Computed values

crystal	symmetry	experiment	method	ΔEf [eV per atom]
barium sulfite	No. 160	BaSO3 (P21/m): formation enthalpy -282.5 kcal/mol (298 K)	r2SCAN meta-GGA	-2.27
NiAgAl2	No. 225	-	r2SCAN meta-GGA	-0.25